WN2 [Fd-3m] by DFT-r2SCAN (remark: without LO-TO splitting) → highest-frequency Γ mode without LO–TO splitting 1251 cm⁻¹
Al4 Cu1 In1 S8 [No. 160] by DFT-r2SCAN → n_o 2.514, n (E ∥ c) 2.535
Co3 Fe2 Pt1 [No. 99] by PBEsol+DMFT → largest persistent d-electron local moment in the paramagnet 2.403 Bohr magnetons, largest instantaneous d-shell moment m_inst 2.700 Bohr magnetons
P1 Sb1 Zn1 [No. 76] by DFT-r2SCAN → mean atomic volume 25.0 Å³/atom
BaSr2Y2Cu2PtO10 [Cm] by DFT-r2SCAN → conduction-band effective mass along b 4.8 m0, m_e*[100] 21 m0
Co2Pd2Ni3 [Cm] by DFT-HSE06 (remark: doubtful: it includes the strain energy of another functional's geometry) → formation energy per atom -0.16 eV per atom
Cr1 Ir3 [No. 221] by LDA (VWN) → N(E) within ~0.2 eV of E_F 0.736 states/eV per atom, average band velocity magnitude at E_F 5.482 10⁵ m/s, spin polarization ratio near the Fermi energy 38.19 %, largest local spin magnetic moment μ_spin 1.410 Bohr magnetons
Be1 Cu1 Ga1 Se3 [No. 8] by HSE06 with spin–orbit coupling → intrinsic σ/τ at 900 K 0.00011 ×10¹⁸ per Ω m s